DFT-r2SCAN predicts that K2NiF4-type Ca2SiO4 (I4/mmm) has a distance to the next valence band of 0.00 eV.
DFT-r2SCAN gives Cs2Rb2PuO6 (C2/m) a distance to the next valence band of 0.00 eV.
r²SCAN+rVV10 predicts that CaSc2Se4 (Fd-3m) has a distance to the next valence band of 0.00 eV.
DFT-r2SCAN predicts that Na8Si7O18 (R-3m) has a distance to the next valence band of 0.00 eV.
r²SCAN+rVV10 gives CsCd5Cl11 (C2/m) a distance to the next valence band of 0.22 eV.
DFT-r2SCAN gives Pb4Y3BiO14 (R-3m) a distance to the next valence band of 0.00 eV.
r²SCAN+rVV10 gives C24H28N4O4 (P-1) a distance to the next valence band of 0.46 eV.
r²SCAN+rVV10 gives BaAg2SiTe2S2 (C2) a distance to the next valence band of 0.71 eV.
r²SCAN+rVV10 gives SrAcGaS4 (P21/m) a distance to the next valence band of 0.26 eV.
DFT-r2SCAN gives Tl3B3S10 (P-1) a distance to the next valence band of 0.10 eV.
DFT-r2SCAN gives KCa(NH2)3 (P21/c) a distance to the next valence band of 0.00 eV.
r²SCAN+rVV10 predicts that CsRbMoS4 (P21/m) has a distance to the next valence band of 0.00 eV.
r²SCAN+rVV10 gives K2Ag2MgCl6 (R-3m) a distance to the next valence band of 0.00 eV.
r²SCAN+rVV10 gives C9H8O4 (P-1) a distance to the next valence band of 0.00 eV.
DFT-r2SCAN predicts that BaTiSi3O9 (P-6c2) has a distance to the next valence band of 0.10 eV.
r²SCAN+rVV10 gives C18H11IN2O (P-1) a distance to the next valence band of 0.04 eV.